NbRbBr₃Cl₃ (No. 146), element: Rb
functional: PBEsol, harmonic
lowest optical phonon frequency at Γ (PBEsol, negative if imaginary): 28 cm⁻¹
PBEsol maximum zone-center phonon frequency without the nonanalytic term: 334 cm⁻¹
lowest phonon frequency at cell-doubling q-points (PBEsol, negative if imaginary): 14 cm⁻¹
most negative imaginary-mode wavenumber calculated with the PBEsol functional (0 if none): 0 cm⁻¹
maximum phonon frequency (PBEsol): 365 cm⁻¹
⟨ω_ph⟩ from PBEsol: 124 cm⁻¹